Calculated properties

Ba3Au [P6_3/mmc] was studied in r²SCAN, where its unit cell volume (Z = 2) equals 440.2 Å³ and its volume per atom equals 55.02 Å³.
Within HSE06, Cs2NaAs [P6_3/mmc] is found to have a unit cell volume of 339.2 Å³, a number of formula units Z of 2 and a volume per atom of 42.40 Å³.
Within r2SCAN+SOC, aluminum monoselenide [Fm-3m] is found to have a unit cell volume of 161.5 Å³ and a number of formula units Z of 4.
SrPuI4 [C2/m] was studied in r2SCAN+rVV10, where its unit cell volume (Z = 2) equals 526.9 Å³.
NaBaAgSnS4 [I-4] was studied in HSE06, where its unit cell volume equals 414.8 Å³ and its number of formula units Z equals 2.
Within r2SCAN0, mercurous sulfate [P2/c] is found to have a unit cell volume of 233.5 Å³, a number of atoms in the cell of 14 and a volume per atom of 16.68 Å³.
Within HSE12, TaPtAl [F-43m] is found to have a unit cell volume (12 atoms) of 216.4 Å³.
Within r²SCAN, Th6RuSb2 [P-62m] is found to have a unit cell volume of 260.5 Å³ and a number of formula units Z of 1.
WZ aluminum arsenide was studied in LDA, where its unit cell volume equals 89.28 Å³ and its number of atoms in the cell equals 4.
Within r²SCAN, InVO4 [I41/a] is found to have a unit cell volume (24 atoms) of 264.0 Å³.
CaRh3Si2 [P6/mmm] was studied in LDA, where its unit cell volume equals 92.87 Å³ and its number of formula units Z equals 1.
Within LDA, K4OCl2 [I4/mmm] is found to have a unit cell volume (Z = 2) of 372.8 Å³ and a volume per atom of 26.63 Å³.
CrCoPt2 [P4/mmm] was studied in MACE-MPA-0 (machine-learned potential), where its unit cell volume (Z = 1) equals 55.81 Å³ and its volume per atom equals 13.95 Å³.
Within r2SCAN+rVV10, Cs2Cd6Te7 [P4_2nm] is found to have a unit cell volume (30 atoms) of 1135 Å³.
Within HSEsol, CsTi3Bi5 [P6/mmm] is found to have a unit cell volume (9 atoms) of 270.3 Å³ and a volume per atom of 30.03 Å³.
Within r2SCAN+D4, Heusler Ru2MnGa [Fm-3m] is found to have a unit cell volume (16 atoms) of 209.9 Å³.
Na3MgF5 [P6_3/mcm] was studied in r²SCAN, where its unit cell volume equals 207.2 Å³ and its number of formula units Z equals 2.
Na2Ni2TiO5 [P-1] was studied in r2SCAN+U, where its unit cell volume equals 202.6 Å³ and its number of atoms in the cell equals 20.
AlIn3N4 [Pm-3m] was studied in r²SCAN, where its unit cell volume equals 94.05 Å³ and its number of formula units Z equals 1.
AgGeSiP3 [P1] was studied in SevenNet-0 (machine-learned potential), where its unit cell volume (6 atoms) equals 125.7 Å³.
wurtzite InN [P63mc] was studied in PBEsol+D3(BJ), where its unit cell volume equals 60.82 Å³, its number of atoms in the cell equals 4 and its volume per atom equals 15.21 Å³.
Within r²SCAN, L10 PdAg is found to have a unit cell volume (2 atoms) of 32.00 Å³ and a volume per atom of 16.00 Å³.
TaGe2 [P6222] was studied in r²SCAN, where its unit cell volume (Z = 3) equals 144.3 Å³.
Within rev-vdW-DF2, TiAl2Si [Cmcm] is found to have a unit cell volume (Z = 4) of 248.8 Å³.